Calculated properties

According to DFT (PBE), Rh<sub>11</sub>Ce<sub>4</sub>Sr<sub>2</sub> [P-3m1, trigonal] has a conventional cell volume (17 atoms) of 334.6 Å³.

According to r2SCAN meta-GGA, GaNaCs<sub>2</sub>F<sub>6</sub> [C2/m, monoclinic] has a unit cell volume of 422.6 Å³ and a number of atoms in the cell of 20.

At the DFT-LDA level, RuScSr<sub>2</sub>O<sub>6</sub> [Fm-3m, cubic] (remark: not the ground state; doubtful) shows a conventional cell volume (40 atoms) of 486.7 Å³.

According to DFT (PBEsol), Pd<sub>2</sub>TaP<sub>2</sub> [P-3m1, trigonal] has a conventional cell volume (Z = 1) of 76.93 Å³.

At the PET-OMat-S (machine-learned potential) level, Ni<sub>2</sub>PtIr<sub>3</sub> [P3m1, trigonal] shows a unit cell volume of 82.42 Å³ and a number of atoms in the cell of 6.

At the DFT (PBEsol) level, In<sub>6</sub>Sn<sub>6</sub>P<sub>2</sub>N [C2/m, monoclinic] shows a unit cell volume of 717.5 Å³ and a number of formula units Z of 2.

According to r2SCAN meta-GGA, Sc5Te8 [C2/m] has a volume of the conventional unit cell of 801.6 Å³ and a number of formula units Z of 2.

At the r2SCAN meta-GGA level, Rh<sub>5</sub>CoZr<sub>6</sub> [Immm, orthorhombic] shows a cell volume V of 421.2 Å³, a number of atoms in the cell of 24 and a volume per atom of 17.55 Å³.

At the DFT (PBEsol) level, ZnScGaC2 [P-4m2] shows a volume of the conventional unit cell (5 atoms) of 68.19 Å³ and a volume per atom of 13.64 Å³.

According to r²SCAN+U, PdNiCuO<sub>4</sub> [Imma, orthorhombic] has a unit cell volume (Z = 4) of 300.7 Å³.

At the DFT (PBE) level, CdZnSe2 [Pmc21] shows a volume of the conventional unit cell (8 atoms) of 212.6 Å³.

At the r2SCAN meta-GGA level, IrCu<sub>2</sub>O<sub>5</sub> [C2/c, monoclinic] shows a unit cell volume of 330.6 Å³ and a number of formula units Z of 4.

At the PET-OMat-S (machine-learned potential) level, Al<sub>4</sub>Co<sub>6</sub>MoTi [I4/mmm, tetragonal] shows a conventional cell volume of 290.0 Å³ and a number of atoms in the cell of 24.

At the r2SCAN meta-GGA level, NiRh<sub>2</sub>Ta [I4/mmm, tetragonal] shows a unit cell volume of 111.1 Å³ and a number of atoms in the cell of 8.

According to DFT (PBEsol), Cu4BiSb3S8 [Pm] has a unit-cell volume (16 atoms) of 324.4 Å³.

According to r2SCAN meta-GGA, V6MnAl [Pm-3] has a cell volume of 106.5 Å³ and a number of formula units Z of 1.

According to PET-OMAD-S (machine-learned potential), GaB<sub>3</sub>N<sub>4</sub> [Cm, monoclinic] has a volume of the unit cell of 115.0 Å³, a number of formula units Z of 2 and a volume per atom of 7.190 Å³.

According to r2SCAN meta-GGA, aluminum vanadate [C2/m, monoclinic] has a conventional cell volume of 254.6 Å³ and a number of atoms in the cell of 24.

According to DFT (PBE), Tl<sub>2</sub>SiBr<sub>6</sub> [Fm-3m, cubic] has a unit cell volume of 1144 Å³ and a number of atoms in the cell of 36.

According to GFN1-xTB (tight binding), Ti<sub>8</sub>C<sub>5</sub> [R-3m, rhombohedral] has a unit-cell volume (hexagonal axes) of 462.4 Å³ and a number of formula units Z of 3.

According to r2SCAN meta-GGA, Cu<sub>2</sub>NaKSe<sub>2</sub> [P-3m1, trigonal] has a unit cell volume of 131.5 Å³ and a number of formula units Z of 1.

At the DFT (PBEsol) level, Al<sub>3</sub>In<sub>3</sub>N<sub>5</sub>As [P3m1, trigonal] shows a unit cell volume of 174.2 Å³ and a number of formula units Z of 1.

At the r²SCAN+U level, Na2UO2(BO3) [Cmcm] shows a volume of the unit cell (Z = 4) of 459.4 Å³.

According to DFT (PBE), PbGeTeSe [R3m] has a volume of the conventional unit cell (hexagonal axes, 12 atoms) of 353.3 Å³.

At the DFT (PBEsol) level, NaRbO<sub>6</sub> [C2/m, monoclinic] shows a volume of the unit cell of 241.6 Å³ and a number of formula units Z of 2.

According to r2SCAN meta-GGA, InSc<sub>3</sub>LaN<sub>5</sub> [R3m, rhombohedral] has a unit-cell volume (hexagonal axes) of 387.0 Å³ and a number of formula units Z of 3.

According to r2SCAN meta-GGA, Li2AgAu [Fm-3m] has a unit-cell volume of 241.6 Å³ and a number of formula units Z of 4.

According to DFT (PBEsol), InNaSe<sub>2</sub> [P-3m1, trigonal] has a cell volume V (Z = 1) of 95.56 Å³.

At the PET-OMat-S (machine-learned potential) level, NiIr<sub>2</sub>PtSi<sub>4</sub> [Pm, monoclinic] shows a cell volume V (Z = 1) of 113.6 Å³.

According to DFT-LDA, CsCl [Pm-3m] has a conventional cell volume (Z = 1) of 62.81 Å³.

At the HSE12s level, AlAg<sub>2</sub>Ca<sub>2</sub> [Immm, orthorhombic] shows a conventional cell volume (10 atoms) of 248.1 Å³.

At the r2SCAN meta-GGA level, Rb3Sr2BiO6 [C2/m] shows a unit cell volume (24 atoms) of 441.4 Å³ and a volume per atom of 18.39 Å³.